DFT results

Q: What does DFT-PBEsol give for AgCd2Sr (space group P4/mmm)?
A: The volume of the unit cell is 95.71 Å³ and the number of atoms in the cell is 4.

Q: What does r2SCAN+rVV10 give for BaBiIn (space group P3m1)?
A: The volume of the unit cell is 111.4 Å³ and the number of formula units Z is 1.

Task: estimate the DFT (r2SCAN) result for Cu3Hg2S5 (space group R3m).
Answer: volume of the unit cell (hexagonal axes, Z = 3) 605.8 Å³

Task: estimate the r2SCAN+rVV10 result for BeKMnTe3 (space group Cmcm).
Answer: volume of the unit cell (24 atoms) 670.6 Å³

Q: What does DFT-PBEsol give for AgNiPt2 (space group R-3m)?
A: The volume of the unit cell (hexagonal axes) is 171.9 Å³ and the number of formula units Z is 3.

Q: What does DFT (r2SCAN) give for ordered Sc3Si0.5Ge0.5C (space group Fm-3m)?
A: The volume of the unit cell is 693.4 Å³ and the number of atoms in the cell is 40.

Task: estimate the PET-MAD-S 1.6 (machine-learned potential) result for AgIO2Sr2 (space group R-3m).
Answer: volume of the unit cell (hexagonal axes, 18 atoms) 445.6 Å³

Task: estimate the DFT (r2SCAN) result for rutile SnO2 (space group P42/mnm).
Answer: volume of the unit cell 72.87 Å³ and number of formula units Z 2

Q: What does DFT (r2SCAN) give for BiO4Sc (space group Cmmm)?
A: The volume of the unit cell is 154.6 Å³ and the number of atoms in the cell is 12.

Q: What does DFT-PBEsol give for Al5GePd3Ru3 (space group Cmm2)?
A: The volume of the unit cell (24 atoms) is 327.6 Å³.

Task: estimate the hybrid DFT (HSE06) result for BrILi2 (space group I-42d).
Answer: volume of the unit cell 460.6 Å³ and number of formula units Z 4

Task: estimate the DFT (r2SCAN) result for AgInSe4Zn2 (space group I-42m).
Answer: volume of the unit cell 404.2 Å³ and number of atoms in the cell 16

Task: estimate the r2SCAN+rVV10 result for Mn3FeS6 (space group R-3).
Answer: volume of the unit cell (hexagonal axes, Z = 3) 520.2 Å³ and volume per atom 17.34 Å³

Q: What does PET-OMAD-S (machine-learned potential) give for AgS2Sc (space group P-421m)?
A: The volume of the unit cell is 147.6 Å³ and the number of atoms in the cell is 8.

Task: estimate the DFT (r2SCAN) result for Zr2CoSi2 (space group C2/m).
Answer: volume of the unit cell (Z = 4) 320.0 Å³

Task: estimate the PET-OMAD-S (machine-learned potential) result for Ge8Mo3Ti (space group Pm).
Answer: volume of the unit cell (Z = 1) 187.4 Å³